| formula | space group | theory | remark | result |
|---|---|---|---|---|
| Ti2Mo2CN | Imm2, #44 | GGA-PBEsol | - | unit-cell volume 146.9 Å³; number of formula units Z 2; volume per atom 12.24 Å³ |
| SrAu2Ga intermetallic | P63/mmc, #194 | GGA-PBEsol | - | unit-cell volume 182.9 Å³; number of formula units Z 2; volume per atom 22.86 Å³ |
| CaNbNO2 | I4cm, #108 | GGA-PBEsol | - | unit-cell volume (Z = 4) 243.6 Å³; volume per atom 12.18 Å³ |
| GdRh2GeSi | P4/mmm, #123 | r2SCAN meta-GGA | - | unit-cell volume (Z = 2) 170.0 Å³; volume per atom 17.00 Å³ |
| RbLi2Br3 | Cc | r2SCAN+rVV10 | - | unit-cell volume 697.0 Å³; number of atoms in the cell 24 |
| BaTh6Pt3 intermetallic | P63mc, #186 | r2SCAN meta-GGA | - | unit-cell volume (20 atoms) 591.8 Å³; volume per atom 29.59 Å³ |
| barium zincate (BaZnO2) | P3121, #152 | PBEsol+D3(BJ) | - | unit-cell volume (Z = 3) 193.3 Å³ |
| Ru6Co6CuNi3 intermetallic | Fmm2, #42 | PET-OMat-S (machine-learned potential) | - | unit-cell volume (Z = 4) 773.8 Å³ |
| SnZrSi2O8 | P3m1 | GGA-PBEsol | - | unit-cell volume (Z = 1) 266.6 Å³ |
| LaAgOSe | P4/nmm, #129 | DFT-LDA | - | unit-cell volume (Z = 2) 148.8 Å³ |
| Cu2HfTe3 | C2/m | r2SCAN+rVV10 | - | unit-cell volume 587.5 Å³; number of formula units Z 4 |
| carbon dioxide (CO2) | P42/mnm, #136 | optB88-vdW | - | unit-cell volume 82.23 Å³; number of formula units Z 2 |
| SrSc2O4 | Cmcm | r2SCAN meta-GGA | - | unit-cell volume 352.0 Å³; number of formula units Z 4 |
| RbEuAs2O7 | R3 | r2SCAN meta-GGA | - | unit-cell volume (hexagonal axes) 607.5 Å³; number of formula units Z 3; volume per atom 18.41 Å³ |
| Si2STe3 | Cm, #8 | r2SCAN+rVV10 | - | unit-cell volume (12 atoms) 394.9 Å³ |
| ZrFe6Si5Ge | P-6m2, #187 | MACE-MPA-0 (machine-learned potential) | not the ground state | unit-cell volume (Z = 1) 163.1 Å³ |